First-principles data

We ran r2SCAN+rVV10 on W2Ga4Ge in P4/mbm and found that its cell volume per atom is 16 A^3/atom.

We ran r2SCAN meta-GGA on Zr₄CuInN₂ in P6̄m2 and found that its absorption cross section per unit volume of a small sphere in water from 400 to 700 nm is 16 μm²/μm³ and its absorption cross section per unit volume of a small sphere in water from 700 to 1350 nm is 4.6 μm²/μm³.

When CrRhIr₂ in Ama2 is calculated with r2SCAN meta-GGA, the formation energy is -0.2 eV atom⁻¹.

When a (100)-oriented surface of Zn₂GaO₂N in Cmc2₁ is calculated with r2SCAN meta-GGA, the surface IP is 5.8 eV.

We ran r2SCAN+U on NaMnBrCl₂ in Cmcm and found that its ΔE_hull is 32 meV/atom and its crystallographic density D_x is 3.27 g cm⁻³.

We ran r2SCAN meta-GGA on BaNi₃Cu₂ in P6/mmm and found that its absorption cross section per unit volume of a small sphere in water from 400 to 700 nm is 16 μm²/μm³ and its absorption cross section per unit volume of a small sphere in water from 700 to 1350 nm is 4.6 μm²/μm³.

We ran r2SCAN+U on K3LiPu2O9 in P-3m1 and found that its formation energy is -2.3 eV atom⁻¹.

When TaMo7 in P4/mmm (-2.4% uniaxial strain along [110], other dimensions held) is calculated with EAM (force field), the E_strained − E_unstrained is 12.65 meV/atom and the uniaxial stress (+ tensile, − compressive) is -10.77 GPa.

We ran r2SCAN+rVV10 with dielectric-dependent hybrid r2SCAN band edges on F-43m GaAs(110) on I-42d ZnSnAs2(110) (remark: not checked against measurements) and found that its valence-band offset (film minus the substrate) is -0.16 eV and its conduction-band offset (film minus the substrate) is 0.57 eV.

When SrCa2Ti2O7 in P42/mnm is calculated with r2SCAN meta-GGA, the m*_DOS (electrons) is 1.3 m_0, the effective density of states in the conduction band at room temperature is 3.8e+19 cm^-3, the energy separation to the next conduction band is 0.00 eV, the effective mass of holes is 6.2 m_0, the density of states effective mass of holes is 9.0 m_0 and the effective density of states at the valence band edge at room temperature is 6.8e+20 cm^-3.

When Ni3C in R-3c is calculated with SCAN+rVV10, the DOS within ~0.4 eV of E_F is 0.584 states/eV per atom.

When Ag₂HgGeS₄ in Pc is calculated with r2SCAN meta-GGA (remark: signs depend on the cell's orientation), the EO coefficient r11 is 7.50 pm/V, the EO coefficient r21 is -5.37 pm/V, the EO coefficient r23 is 5.14 pm/V, the EO coefficient r13 is -3.86 pm/V, the EO coefficient r62 is -3.65 pm/V and the EO coefficient r42 is 3.62 pm/V.

We ran BEEF-vdW on LuScNiGa in I4/mmm (remark: doubtful: it includes the strain energy of another functional's geometry) and found that its mixing energy relative to Sc₂NiGa and Lu₂NiGa in the P4/mmm structure is 13.74 meV/atom.

We ran r2SCAN meta-GGA on monoclinic wolframite-type CuWO₄ in P2/c ((010) plane strained biaxially by +3%) (remark: not the ground state; doubtful: two programs disagree under PBEsol) and found that its E_strained − E_unstrained is 12.15 meV/atom and its mean in-plane normal stress in the tension-positive convention is 5.685 GPa.

When UPd₄Sn in F4̄3m is calculated with MACE-MPA-0 (machine-learned potential), the lowest zone-center optical phonon frequency (negative if imaginary) is -68.34 cm-1.

When Ca2Sn in P63/mmc is calculated with r2SCAN meta-GGA, the crystallographic density D_x is 3.67 g cm⁻³, the cohesive energy per atom is 3.22 eV atom⁻¹ and the density of states at the Fermi level is 0.091 per eV per atom. In experiments on Ca2Sn (Pnma), the density is 3.47 g/cm³ (single crystal, 273 K).